crystal & space group & functional & remark & result \\
\hline
Fe3Zn3As4 & Pmmn & r²SCAN+rVV10 & - & volume of the conventional unit cell (20 atoms) 370.6 Å³ \\
Mo & Im-3m & revTPSS & - & unit cell volume (2 atoms) 31.11 Å³; volume per atom 15.55 Å³ \\
Hf2MoIr & Fm-3m & r2SCAN & - & conventional cell volume (16 atoms) 279.4 Å³ \\
LuIn3Al4O12 & R3 & PBEsol & - & conventional cell volume (hexagonal axes) 611.3 Å³; number of atoms in the cell 60 \\
InAuCu2Sn8 & I4/mmm & r²SCAN+rVV10 & - & unit-cell volume 590.0 Å³; number of atoms in the cell 24; volume per atom 24.59 Å³ \\
Al5P2AsBi2 & C2 & r²SCAN+SOC & - & unit cell volume 499.6 Å³; number of atoms in the cell 20 \\
Mo3Rh & P63/mmc & r2SCAN & - & volume of the conventional unit cell 121.6 Å³; number of formula units Z 2; volume per atom 15.20 Å³ \\
SrYNO & P4/mmm & MACE-MPA-0 (machine-learned potential) & - & unit cell volume (4 atoms) 64.55 Å³; volume per atom 16.14 Å³ \\
Cd8S7Se & P3m1 & Stillinger-Weber (force field) & - & unit-cell volume 402.8 Å³; number of formula units Z 1; volume per atom 25.17 Å³ \\
YAgZnAl2 & I4mm & MACE-MPA-0 (machine-learned potential) & - & unit cell volume (10 atoms) 195.3 Å³ \\
Co2AlGa2 & P-3m1 & MS0 & - & unit-cell volume 65.51 Å³; number of atoms in the cell 5; volume per atom 13.10 Å³ \\
SiTe2 & C2/c & LDA & - & unit cell volume 391.0 Å³; number of atoms in the cell 12 \\
Pt2SiGe3 & Pm & PBEsol & - & conventional cell volume 102.0 Å³; number of formula units Z 1 \\
monoclinic KClO3 & P21/m & HSE06+D3 & - & cell volume V (10 atoms) 167.7 Å³ \\
Pd4ZnAl3 & P4/mmm & r2SCAN & - & unit-cell volume 113.0 Å³; number of atoms in the cell 8 \\
LiGaTe2 & P4/mmm & MACE-MPA-0 (machine-learned potential) & - & conventional cell volume (Z = 1) 103.6 Å³; volume per atom 25.90 Å³ \\
InGeS3 & P-31m & r²SCAN+D3(BJ)-ATM & - & volume of the conventional unit cell 226.8 Å³; number of formula units Z 2; volume per atom 22.68 Å³ \\
ScVO4 & Cmcm & PBEsol & - & cell volume 311.3 Å³; number of formula units Z 4 \\
Rb2K2BeAs2 & R-3m & r²SCAN+rVV10 & - & unit-cell volume (hexagonal axes, 21 atoms) 752.0 Å³ \\
TaWIrRh5 & Amm2 & PBEsol & - & cell volume (16 atoms) 225.6 Å³ \\
ZnScInSe4 & C2/c & r²SCAN+rVV10 & - & cell volume V 1410 Å³; number of formula units Z 8; volume per atom 25.18 Å³ \\
TiN & Pm-3m & r2SCAN & - & cell volume V 69.70 Å³; number of atoms in the cell 6 \\
C11H7N & P21 & r²SCAN+D4 & doubtful: the cell isn't fully relaxed & unit cell volume (Z = 2) 378.2 Å³ \\
MoZn4 & Im-3m & PBEsol & - & volume of the conventional unit cell (Z = 2) 201.6 Å³ \\